Computed values

Within DFT-r2SCAN, half-Heusler SnPdHf (under biaxial strain of -2.4% in the (111) plane) is found to have an energy difference ΔE with respect to the unstrained lattice of 20.75 meV/atom and an average in-plane normal stress (+ tensile, − compressive) of -6.758 GPa.

Within DFT-r2SCAN, CdHg2ZnTe4 (I-4) (+1.6% biaxial strain in the (001) plane) is found to have an energy difference ΔE with respect to the unstrained lattice of 2.197 meV/atom and an average in-plane normal stress (+ tensile, − compressive) of 0.680 GPa.

Within DFT-PBEsol, ZrMnCoGe (F-43m) (+3% biaxial strain in the (001) plane) is found to have an energy difference ΔE with respect to the unstrained lattice of 25.70 meV/atom and an average in-plane normal stress (+ tensile, − compressive) of 9.980 GPa.

Within PET-MAD-S 1.6 (machine-learned potential), Nb2Co3Al3 (P4mm) (+2.25% uniaxial strain along [110]) is found to have an energy difference ΔE with respect to the unstrained lattice of 5.688 meV/atom and a tension-positive uniaxial stress of 5.735 GPa.

Within revTPSS, trigonal SnGe (P3m1) (under biaxial strain of +1.5% in the (11-20) plane, other dimensions fixed) is found to have an energy difference ΔE with respect to the unstrained lattice of 4.944 meV/atom and an average in-plane normal stress (+ tensile, − compressive) of 1.781 GPa.

chalcopyrite silver indium telluride ([110] axis strained uniaxially by +0.75%) was studied in DFT-PBEsol, where its energy difference ΔE with respect to the unstrained lattice equals 0.234 meV/atom and its tension-positive uniaxial stress equals 0.301 GPa.

Within GFN1-xTB (tight binding), h-boron nitride (P63/mmc) (+3% shear deformation between [1-100] and [0001]) is found to have an energy difference ΔE with respect to the unstrained lattice of 0.008 meV/atom and a shear stress of 0.010 GPa.

trigonal HgZnSSe (P3m1) (under biaxial strain of -4.5% in the (10-10) plane) was studied in DFT-PBEsol, where its energy difference ΔE with respect to the unstrained lattice equals 29.77 meV/atom and its average in-plane normal stress (+ tensile, − compressive) equals -4.249 GPa.

CdZn3O4 (P-4m2) (-2.25% biaxial strain in the (001) plane) was studied in DFT-PBEsol, where its energy difference ΔE with respect to the unstrained lattice equals 3.580 meV/atom and its average in-plane normal stress (+ tensile, − compressive) equals -1.992 GPa.

Within PET-OMat-S (machine-learned potential), cubic AuHf3N (Pm-3m) (under biaxial strain of +1% in the (110) plane) is found to have an energy difference ΔE with respect to the unstrained lattice of 2.804 meV/atom and an average in-plane normal stress (+ tensile, − compressive) of 2.614 GPa.

rhombohedral Ga3InSb3As (R3m) ([11-20] axis strained uniaxially by -2%) was studied in PET-OMat-S (machine-learned potential), where its energy difference ΔE with respect to the unstrained lattice equals 2.831 meV/atom and its tension-positive uniaxial stress equals -1.508 GPa.

Within PET-OMAD-S (machine-learned potential), tetragonal Cu4CaSrO4 (I-4m2) (+6.75% shear deformation between [100] and [001]) is found to have an energy difference ΔE with respect to the unstrained lattice of 4.423 meV/atom and a shear stress of 1.840 GPa.

Within DFT-r2SCAN, monoclinic CdAg2SiSSe3 (Cm) (under biaxial strain of +2% in the (001) plane, other dimensions fixed) is found to have an energy difference ΔE with respect to the unstrained lattice of 6.963 meV/atom and an average in-plane normal stress (+ tensile, − compressive) of 2.163 GPa.

cubic AlCoMn2 (F-43m) (under biaxial strain of -3% in the (110) plane) was studied in DFT-HSE06, where its energy difference ΔE with respect to the unstrained lattice equals 23.61 meV/atom and its average in-plane normal stress (+ tensile, − compressive) equals -9.874 GPa.

chalcopyrite-type CuPN2 (under biaxial strain of -2.4% in the (110) plane, other dimensions fixed) was studied in DFT (LDA), where its energy difference ΔE with respect to the unstrained lattice equals 20.50 meV/atom and its average in-plane normal stress (+ tensile, − compressive) equals -15.55 GPa.

Hg2Zn3S5 (R3m) (-3% uniaxial strain along [1-100]) was studied in PET-OMAD-S (machine-learned potential), where its energy difference ΔE with respect to the unstrained lattice equals 3.748 meV/atom and its tension-positive uniaxial stress equals -1.834 GPa.